First-principles data

formula  symmetry  theory  result
TiO2 (titanium dioxide)  Pnma  PBE  cell volume 204.6 Å³; number of formula units Z 4
Ag3BiS3  P21/c  r²SCAN  cell volume V (Z = 4) 626.4 Å³
Ag2CuInS4  Fmm2  r²SCAN  unit cell volume 701.2 Å³; number of formula units Z 4
TaMoNiAl  F-43m  r²SCAN  unit cell volume 235.0 Å³; number of atoms in the cell 16; volume per atom 14.68 Å³